First-principles data

TaPtS₂Se₂, Cl at the Se position (Cl_Se) (next to 2 Pt and 1 Ta) in a sheet, 25% Cl-doped / PBEsol (remark: doubtful) / electron work function 5.25 eV
Mn₁₁Pd₂₁(100) slab (P4/mmm, #123), Mn₂Pd₆ termination above Mn₄Pd₄ / r²SCAN / electron work function 4.54 eV
ScAgGe(112̄1) slab (P6̄2m, #189), 2 Ge termination above 2 Sc / r²SCAN / electron work function 4.31 eV
AgPdF₅(001) slab (Immm, #71), F termination above AgPdF₃ / r²SCAN / electron work function 8.36 eV
CaLa2Ir, (11-20) film, about 8 Å thick (on the ordered crystal's own axes) / HSE06 / electron work function 2.85 eV
Sc6AsS4 (Cmcm), (001) surface, ending in Sc over S / r²SCAN / electron work function 2.98 eV
Sr₂Zn₄InGe₃(001) slab (P4̄m2, #115), half a plane of Zn termination above InGe / r²SCAN / electron work function 4.22 eV
ScHf₄N₄(310) slab (I4/m, #87) / r²SCAN / electron work function 2.78 eV